compound	symmetry	functional	result
HfSe2	P63mc	r²SCAN+rVV10	unit cell volume (6 atoms) 153.4 Å³
LiYPdGe	F-43m	r2SCAN	unit cell volume 273.6 Å³; number of atoms in the cell 16
CdZnTe2	I-42d	TM	volume of the unit cell (16 atoms) 494.1 Å³; volume per atom 30.88 Å³
Li2Fe(CO3)(PO4)	P-1	r²SCAN+U	cell volume 259.4 Å³; number of atoms in the cell 24